At the PBEsol level, tetragonal NiCo2Mn (space group P4/mmm) (remark: not the ground state; doubtful) shows a unit cell volume of 40.24 Å³ and a number of formula units Z of 1. At the PBEsol level, cubic Mn2V (space group Fd-3m) shows a cell volume of 273.8 Å³ and a number of formula units Z of 8. According to vdW-DF-cx, monoclinic GeSiO4 (space group P21/c) has a volume of the conventional unit cell of 106.0 Å³, a number of atoms in the cell of 12 and a volume per atom of 8.835 Å³. According to rev-vdW-DF2, trigonal Ti4SSe7 (space group P3m1) has a cell volume of 253.5 Å³ and a number of formula units Z of 1. At the r2SCAN level, trigonal Sn2Hf5N4 (space group P-3m1) shows a cell volume V (Z = 1) of 160.8 Å³ and a volume per atom of 14.62 Å³. According to PBEsol, tetragonal InCu2Au (space group I-4m2) has a unit cell volume (Z = 2) of 120.7 Å³. At the PBE level, orthorhombic GaInPAs (space group I212121) shows a cell volume V of 405.9 Å³ and a number of formula units Z of 4. At the PBEsol level, K2Tl2Se3S (space group Fmm2) shows a volume of the unit cell of 887.0 Å³ and a number of formula units Z of 4.